Pt substituting for Mo at the MoSi₂(001)/Si(110) interface (1.59×10¹⁴ per cm²) was studied in HSE06 (remark: the contact is strongly strained; a lone dopant may differ; an idealized interface; the same calculation in r2SCAN failed its lab check), where its energy relative to the main interface site (in place of Si, in the second atomic layer of Si) equals 0.45 eV, its energy relative to the main interface site (in place of Mo, in the second atomic layer of MoSi2) equals 0.00 eV and its energy relative to the main interface site (in place of Mo, in the interior of MoSi2) equals 1.56 eV.
Within HSE06, O_i at the CoSi₂(110)/Si(110) interface (1.59×10¹⁴ per cm²) (remark: the contact is strongly strained; this method puts another site lower; an idealized interface; the same calculation in r2SCAN failed its lab check) is found to have an energy relative to the main interface site (as an interstitial, in the interior of Si) of 0.06 eV, an energy relative to the main interface site (as an interstitial, in the interface) of -0.08 eV and an energy relative to the main interface site (as an interstitial, in the interior of CoSi2) of 1.32 eV.
Within r2SCAN, N_Si substitutional impurity at the NiSi₂(001)∥Si(001) interface (1.69×10¹⁴ per cm²) (remark: another sort of site lies lower; a nearly equal site gives another shift; an idealized interface; this method failed its lab check) is found to have an energy relative to the main interface site (in place of Si, in the first atomic layer of Si) of 0.03 eV, an energy relative to the main interface site (in place of Ni, in the first atomic layer of NiSi2) of -0.32 eV, an energy relative to the main interface site (as an interstitial, in the interior of NiSi2) of 0.38 eV and an energy relative to the main interface site (in place of Si, in the interior of NiSi2) of 1.13 eV.
Within r2SCAN, Be substituting for Ge or Si at the Ge/Si(110) heterointerface (1.59×10¹⁴ per cm²) is found to have an energy relative to the main interface site (in place of Si, in the interior of Si) of 1.14 eV, an energy relative to the main interface site (in place of Si, in the fifth atomic layer of Si) of 1.12 eV, an energy relative to the main interface site (in place of Si, in the third atomic layer of Si) of 1.02 eV, an energy relative to the main interface site (in place of Si, in the first atomic layer of Si) of 0.62 eV, an energy relative to the main interface site (in place of Ge, in the first atomic layer of Ge) of 0.26 eV and an energy relative to the main interface site (in place of Ge, in the second atomic layer of Ge) of 0.00 eV.
Within r2SCAN, Sn in place of Ge or Si at the interface of Si0.5Ge0.5 on Si(111) (1.95×10¹⁴ per cm²) (remark: the alloy is an ordered stand-in) is found to have an energy relative to the main interface site (in place of Si, in the interior of Si) of 0.04 eV, an energy relative to the main interface site (in place of Si, in the sixth atomic layer of Si) of 0.04 eV, an energy relative to the main interface site (in place of Si, in the third atomic layer of Si) of 0.03 eV, an energy relative to the main interface site (in place of Si, in the second atomic layer of Si) of 0.03 eV, an energy relative to the main interface site (in place of Si, in the first atomic layer of Si) of 0.00 eV and an energy relative to the main interface site (in place of Si, in the interior of Si0.5Ge0.5) of 0.06 eV.
Within r2SCAN, As in place of Si at the interface of CoSi2(110) on Si(110) (1.59×10¹⁴ per cm²) (remark: the contact is strongly strained; an idealized interface; this method failed its lab check) is found to have an energy relative to the main interface site (in place of Si, in the interior of Si) of 0.56 eV, an energy relative to the main interface site (in place of Si, in the fifth atomic layer of Si) of 0.49 eV, an energy relative to the main interface site (in place of Si, in the third atomic layer of Si) of 0.33 eV, an energy relative to the main interface site (in place of Si, in the second atomic layer of Si) of 0.18 eV, an energy relative to the main interface site (in place of Si, in the first atomic layer of Si) of 0.00 eV and an energy relative to the main interface site (in place of Si, in the interior of CoSi2) of 0.71 eV.
Within r2SCAN, Pt in place of Ni at the interface of NiSi(100) on Si(111) (1.3×10¹⁴ per cm²) (remark: the contact is strongly strained; an idealized interface; this method failed its lab check) is found to have an energy relative to the main interface site (in place of Si, in the interior of Si) of 2.42 eV, an energy relative to the main interface site (in place of Ni, in the first atomic layer of NiSi) of 0.00 eV, an energy relative to the main interface site (in place of Ni, in the fourth atomic layer of NiSi) of 0.39 eV and an energy relative to the main interface site (in place of Ni, in the interior of NiSi) of 0.67 eV.
carbon occupying the nitrogen site at the boundary between the In₀.₂₅Ga₀.₇₅N layer and the underlying GaN(0001) (2.85×10¹⁴ per cm²) was studied in r2SCAN, where its energy relative to the main interface site (in place of N, in the interior of GaN) equals 0.20 eV, its energy relative to the main interface site (in place of N, in the sixth atomic layer of GaN) equals 0.20 eV, its energy relative to the main interface site (in place of N, in the fourth atomic layer of GaN) equals 0.20 eV, its energy relative to the main interface site (in place of N, in the second atomic layer of GaN) equals 0.13 eV, its energy relative to the main interface site (in place of N, in the first atomic layer of In0.25Ga0.75N) equals 0.00 eV and its energy relative to the main interface site (in place of N, in the interior of In0.25Ga0.75N) equals 0.00 eV.